| crystal | space group | functional | result |
|---|---|---|---|
| LiBe2FeO4 | R-3m | r2SCAN+U | cell volume (hexagonal axes) 193.9 Å³; number of formula units Z 3 |
| ilmenite-type NaNbO3 | R-3 | SevenNet-l3i5 (machine-learned potential) | cell volume (hexagonal axes, Z = 6) 404.1 Å³ |
| Ba2SrCa3As6 | R32 | LDA | cell volume (hexagonal axes) 1027 Å³; number of formula units Z 3 |
| CoPd₂Al₈ | C2/m, No. 12 | r2SCAN | cell volume 334.4 Å³; number of atoms in the cell 22 |